{"compound": "VO2(OH)", "space_group": "P-1", "system": "(110) slab", "method": "r2SCAN+U+rVV10", "remark": "perhaps lowered by a distortion", "γ_surf [J m⁻²]": 0.34}
{"compound": "TiW2Au(101) slab", "space_group": "P42/mmc", "method": "r²SCAN", "γ_surf [J m⁻²]": 2.59}
{"compound": "Sc4InGaN2", "space_group": "P-6m2", "system": "(11-20) surface, 8.0 Å film", "method": "BEEF-vdW", "remark": "doubtful: it includes the strain energy of another functional's geometry", "γ_surf [J m⁻²]": 1.45}
{"compound": "Ta2IrPtGaGe(11-20) slab", "space_group": "R3m", "method": "r²SCAN", "γ_surf [J m⁻²]": 2.56}